| formula | space group | method | result |
|---|---|---|---|
| AuZnGa | F-43m | r2SCAN meta-GGA | density 10.02 g/cc; E$_{compound}$ − E$_{competing}$ phases -1 meV atom⁻¹; cohesive energy (E$_{coh}$) 2.79 eV/atom; total DOS at the Fermi energy 0.32 per eV per atom |
| NaBC4O8 | Cmcm | r2SCAN meta-GGA | energy above hull (E$_{hull}$) 82 meV atom⁻¹; cohesive energy (E$_{coh}$) 5.84 eV/atom; density 2.15 g/cc |
| Sc-Hf-Pt compound ScHfPt$_2$ | Cmcm, no. 63 | r2SCAN meta-GGA | calculated E$_{gap}$ with SO coupling 0.00 eV |
| lithium actinium neptunium fluoride Li$_2$AcNpF$_8$ | I$\bar{4}$, no. 82 | r²SCAN+U | shortest Li–F distance 1.89 angstrom; shortest Np–F distance 2.39 angstrom; shortest Ac–F distance 2.48 angstrom |
| CsK$_{3}$U$_{2}$Te$_{6}$ | C2/m | r²SCAN+rVV10 | net magnetic moment μ 0.33 μ_B/atom |
| calcium tin telluride Ca$_2$SnTe$_3$ | Immm, no. 71 | HSE06 with spin–orbit coupling | intrinsic electrical conductivity in the a direction divided by the relaxation time at 900 K 0.00022 ×10¹⁸ per Ω m s; undoped conductivity σ along lattice vector b divided by scattering time τ at 900 K 0.010 ×10¹⁸ per Ω m s; intrinsic σ/τ along c at 900 K 0.00017 ×10¹⁸ per Ω m s |
| B5AlN4As2 | R3 | GFN1-xTB (tight binding) | average electron effective mass 0.64 m0 |
| PbSiSe3 | C2/m | r²SCAN+rVV10 shifted to the HSE06 gap | calculated excess of the optical onset over the energy gap 0.70 eV; direct absorption edge (α = 10 μm⁻¹) 3.10 eV; α$_{direct}$ at λ = 589 nm 0.00 per μm; ideal solar cell efficiency η (thickness L = 0.5 μm, direct absorption) 6.1 % |